Simulation summary

Fe2Co (P-3m1) was studied in r²SCAN, where its volume per atom equals 11.5 Å³/atom.